Y2GaSi2 (space group P4/mbm)
functional: r2SCAN
volume of the conventional unit cell (10 atoms): 205.6 Å³

SnYSb2 (space group #123)
functional: vdW-DF2
unit cell volume (4 atoms): 134.5 Å³
volume per atom: 33.63 Å³

Ga6PtCuPd8Ce4 (space group #121)
functional: PBEsol
unit cell volume (40 atoms): 724.0 Å³

Na3Tb2BiS6 (space group C2/m)
functional: r2SCAN
cell volume V: 556.6 Å³
number of atoms in the cell: 24
volume per atom: 23.19 Å³

D019 Fe3Ge (space group #194)
functional: MACE-MPA-0 (machine-learned potential)
volume of the unit cell (Z = 2): 96.68 Å³

Pt2YSi (space group #194)
functional: PBEsol
unit cell volume: 141.6 Å³
number of formula units Z: 2

TaBa2S2Se2 (space group #139)
functional: HSE06
unit cell volume: 378.5 Å³
number of atoms in the cell: 14
volume per atom: 27.04 Å³

SnSi2O6 (space group #46)
functional: HISS
conventional cell volume: 560.8 Å³
number of formula units Z: 4
volume per atom: 15.58 Å³